Within PET-OMAD-S (machine-learned potential), Ga3Sb3Te4Se2 [P-1] (remark: without LO-TO splitting) is found to have an ω_max(Γ) of 149 cm⁻¹.
TaPt3 on a c-BN(001) substrate was studied in r2SCAN meta-GGA, where its energy per unit interface area equals 4.40 J/m².